Simulation summary

Q: What does HSE06 give for V2AlC MAX phase (P63/mmc)?
A: The unit cell volume is 92.55 Å³ and the number of atoms in the cell is 8.

Task: estimate the rev-vdW-DF2 result for Mg₂SCl₂ (P3̄m1).
Answer: volume of the conventional unit cell 101.6 Å³ and number of atoms in the cell 5

Q: What does r2SCAN give for the lutetium hafnium tantalum oxide LuHf₂TaO₈ (P1)?
A: The unit cell volume (Z = 1) is 134.0 Å³ and the volume per atom is 11.17 Å³.

Task: estimate the rev-vdW-DF2 result for Hf2ZrS6 (P-31m).
Answer: unit cell volume 198.9 Å³ and number of formula units Z 1

Q: What does r2SCAN give for HfVO3(AsO4) (R3)?
A: The unit cell volume (hexagonal axes, 30 atoms) is 537.3 Å³.

Task: estimate the SevenNet-l3i5 (machine-learned potential) result for ordered VS₁.₇₅Se₀.₂₅ (R3m).
Answer: unit cell volume (hexagonal axes, 36 atoms) 668.7 Å³ and volume per atom 18.57 Å³

Q: What does r2SCAN give for GeBi2S4 (I-4m2)?
A: The cell volume V is 344.3 Å³ and the number of atoms in the cell is 14.

Q: What does r2SCAN give for the V-Sn compound V₂Sn (I4/mmm)?
A: The unit cell volume (Z = 2) is 98.64 Å³ and the volume per atom is 16.44 Å³.

Q: What does PET-MAD-S 1.6 (machine-learned potential) give for body-centered cubic K?
A: The unit cell volume (2 atoms) is 150.8 Å³.

Task: estimate the r2SCAN result for Ti2Mo3N6 (P63/mcm).
Answer: unit-cell volume (Z = 2) 223.5 Å³ and volume per atom 10.16 Å³

Q: What does SevenNet-l3i5 (machine-learned potential) give for the lead titanium tin selenide PbTi₂SnSe₆ (P4/mmm)?
A: The unit cell volume (Z = 1) is 249.7 Å³.

Q: What does PBEsol give for the calcium magnesium iron oxide CaMgFe₆O₁₀ (Amm2) (remark: doubtful)?
A: The unit cell volume is 345.6 Å³ and the number of formula units Z is 2.

Task: estimate the LAK result for Pb2BiTaO6 (R-3).
Answer: conventional cell volume (hexagonal axes) 469.6 Å³ and number of atoms in the cell 30

Task: estimate the SevenNet-l3i5+D3(BJ) (machine-learned potential) result for Ba2SnTiO6 (Fm-3m).
Answer: unit cell volume 545.1 Å³, number of atoms in the cell 40 and volume per atom 13.63 Å³

Task: estimate the r2SCAN result for LaCuSbO (P4/nmm).
Answer: cell volume V 164.4 Å³ and number of atoms in the cell 8

Q: What does r2SCAN give for Na2Ga2SSe3 (C2)?
A: The cell volume V is 406.9 Å³, the number of formula units Z is 2 and the volume per atom is 25.43 Å³.

Q: What does r2SCAN give for CaY3Pd4 (P4/mmm)?
A: The volume of the conventional unit cell (8 atoms) is 171.4 Å³.

Task: estimate the r2SCAN+rVV10 result for BaMo2As2 (Cm).
Answer: unit cell volume (30 atoms) 783.9 Å³ and volume per atom 26.13 Å³

Task: estimate the r2SCAN result for the lanthanum scandium nitride LaSc₂N₃ (Pm).
Answer: unit cell volume 1182 Å³, number of atoms in the cell 78 and volume per atom 15.16 Å³

Task: estimate the EAM (force field) result for AuAg6 (R-3m).
Answer: unit cell volume (hexagonal axes) 367.9 Å³ and number of formula units Z 3

Task: estimate the BLYP result for the hafnium carbide Hf₂C (P3̄m1).
Answer: volume of the unit cell 51.09 Å³, number of formula units Z 1 and volume per atom 17.03 Å³

Task: estimate the r2SCAN result for Ca₃Ge₃Te₂S₄ (P3̄m1).
Answer: volume of the conventional unit cell 286.2 Å³ and number of atoms in the cell 12

Task: estimate the PBE+D3 result for Bi₂O₂Se (R3̄m).
Answer: volume of the conventional unit cell (hexagonal axes, Z = 3) 310.8 Å³ and volume per atom 20.72 Å³

Q: What does PBEsol give for the Mn-Rh-Zn compound MnRhZn₂ (P4/mmm)?
A: The volume of the conventional unit cell (Z = 1) is 53.35 Å³.